| Compound | Symmetry | System | Method | Remark | Result |
|---|---|---|---|---|---|
| HfPtO4 | I41md, tetragonal | - | DFT-PBEsol | - | lowest q = 0 optical phonon frequency ν_opt (minus sign if imaginary) 84.16 1/cm |
| CaMnSi2O6 | R-3, rhombohedral | uniaxial [11-20] strain of -3%, laterally clamped | SevenNet-l3i5 (machine-learned potential) | - | lowest q = 0 optical phonon frequency ν_opt (minus sign if imaginary) 105.8 1/cm |
| CaCdSi | F-43m | - | DFT-PBEsol | - | lowest q = 0 optical phonon frequency ν_opt (minus sign if imaginary) 148.3 1/cm; average lattice thermal conductivity at 300 K 4.013 W/mK; Tr(κL)/3 at 300 K with zero isotopic mass variance 4.083 W/mK |
| KHg2BSe2S2 | Pmn21 | - | DFT-PBEsol | - | lowest q = 0 optical phonon frequency ν_opt (minus sign if imaginary) 19.05 1/cm |
| Ba2HfOS3 | Immm, orthorhombic | - | DFT-PBEsol | - | lowest q = 0 optical phonon frequency ν_opt (minus sign if imaginary) -45.57 1/cm |
| Cd2HgZnS4 | Cm, monoclinic | - | DFT-PBEsol | - | lowest q = 0 optical phonon frequency ν_opt (minus sign if imaginary) 29.96 1/cm |
| VRu | P4/mmm, tetragonal | - | DFT-r2SCAN | doubtful | lowest q = 0 optical phonon frequency ν_opt (minus sign if imaginary) 54.65 1/cm |
| Mo3Al5 | Fmm2, orthorhombic | - | DFT-PBEsol | doubtful: it relaxed to a cell whose proportions differ from the given one's by over 8% | lowest q = 0 optical phonon frequency ν_opt (minus sign if imaginary) 107.2 1/cm |
| ordered Ge0.25Si0.75 | P2/m, monoclinic | under biaxial strain of -1% in the (010) plane | Tersoff (force field) | - | lowest q = 0 optical phonon frequency ν_opt (minus sign if imaginary) 132.5 1/cm |
| MgHg2Zn3S6 | P3m1, trigonal | - | MACE-MPA-0+D3(BJ) (machine-learned potential) | - | lowest q = 0 optical phonon frequency ν_opt (minus sign if imaginary) 21.12 1/cm |
| beta-KrF2 | P42/mnm, tetragonal | under 1 GPa | BEEF-vdW | - | lowest q = 0 optical phonon frequency ν_opt (minus sign if imaginary) 38.57 1/cm |
| Y2Ru3Cu | R-3m, rhombohedral | - | PET-MAD-S 1.6 (machine-learned potential) | - | lowest q = 0 optical phonon frequency ν_opt (minus sign if imaginary) 81.06 1/cm |
| Ag2CdGeSe2Te2 | C2 | - | DFT-r2SCAN | - | lowest q = 0 optical phonon frequency ν_opt (minus sign if imaginary) 27.81 1/cm |
| Na2CuAs | Cmcm, orthorhombic | uniaxial [001] strain of +2%, laterally clamped | DFT-HSE06 | - | lowest q = 0 optical phonon frequency ν_opt (minus sign if imaginary) 88.40 1/cm |
| Sr4AlGa3O10 | Fmm2, orthorhombic | keeping the Ca4AlGa3O10 lattice | DFT-r2SCAN | - | lowest q = 0 optical phonon frequency ν_opt (minus sign if imaginary) 129.3 1/cm; average ε∞ 3.545; direction-averaged n(0) 1.883 |
| Ru3AlNi2 | P3m1, trigonal | - | DFT-PBEsol | - | lowest q = 0 optical phonon frequency ν_opt (minus sign if imaginary) 83.87 1/cm |